DFT results

Calculations on HfScN₂ [P4/mmm] with SCAN yield a D(E) averaged from about 0.4 eV below to about 0.4 eV above E_F of 0.192 states/eV per atom.
Calculations on Ca₃AsBr₃ [Pm3̄m] with r2SCAN meta-GGA yield a net magnetic moment μ of 0.00 μ_B/atom.
Calculations on Hf_Sc in LiSc₂Ga₂ [P4/mbm] (substituted fraction x = 1/12) with rev-vdW-DF2 (remark: doubtful: it includes the strain energy of another functional's geometry) yield a substitutional energy of 0.35 eV.
With GW (G0W0 from PBE), we obtain for rock-salt caesium fluoride a calculated E_g of 8.21 eV. Measurements on it find a band gap of 10.0 eV.